Calculated properties

Crystal & Symmetry & Functional & Convex hull distance ΔE_hull [meV atom⁻¹] & Crystal binding energy relative to isolated atoms [eV per atom] & DOS(EF) [per eV per atom] & γ_bare [mJ/(mol K²)] & Density [g cm⁻³] \\
\hline
VPd3 & I4/mmm & DFT-r2SCAN & 0.0 & 4.52 & 0.98 & 9.28 & 10.55 \\